Q: What does r2SCAN give for SrGePN3 in Ama2, no. 40?
A: The magnetic moment is 0.00 μB per formula unit.

Task: estimate the r2SCAN result for V5WSi2 in P-4m2, no. 115.
Answer: net moment per formula unit 0.00 μB

Q: What does HSEsol give for KLu2InTe4 in C2/m, no. 12?
A: The magnetic moment is 0.00 μB/formula unit.

Q: What does r2SCAN+rVV10 give for Zr5Ga4 in P63/mcm (remark: the magnetic order is undecided)?
A: The magnetic moment is 0.44 μB per formula unit.

Task: estimate the r2SCAN+D4 result for PuBr2Cl2 in Cmmm, no. 65 (remark: the magnetic order is undecided).
Answer: magnetic moment 4.0 μB per formula unit

Task: estimate the r2SCAN+rVV10 result for Cs2Hg3Te4 in Pnma, no. 62.
Answer: total spin moment per formula unit 0.00 μB

Task: estimate the PBE result for delafossite silver iron oxide in R-3m, no. 166.
Answer: magnetic moment 0.00 μB per formula unit

Q: What does vdW-DF-cx give for CsNdTe2 in R-3m, no. 166 (remark: 4f moments left out)?
A: The net moment is 0.00 μB/formula unit.

Q: What does r2SCAN+U give for Cu2Co3O4 in Pc, no. 7?
A: The total spin moment is 0.00 μB per formula unit.

Task: estimate the r2SCAN result for ZnTa2N4 in Fd-3m, no. 227.
Answer: magnetic moment 0.00 μB per formula unit

Q: What does r2SCAN give for MnFe6Ge6 in Immm?
A: The total magnetic moment per formula unit is 17.04 μB.

Q: What does r2SCAN give for ReRu2GaSn4 in P-4n2, no. 118?
A: The net moment is 0.00 μB/formula unit.

Q: What does r2SCAN give for Fe6Co2N in I4/mmm, no. 139?
A: The magnetic moment is 20.15 μB/formula unit.

Q: What does r2SCAN give for TiNi6Si in P4/mmm, no. 123?
A: The net moment per formula unit is 0.00 μB.

Task: estimate the r2SCAN result for TbCu2In in Fm-3m, no. 225 (remark: 4f moments left out).
Answer: magnetic moment 0.00 μB/formula unit

Q: What does r2SCAN give for Ca3FeN3 in Cmcm, no. 63?
A: The magnetic moment is 0.00 μB/formula unit.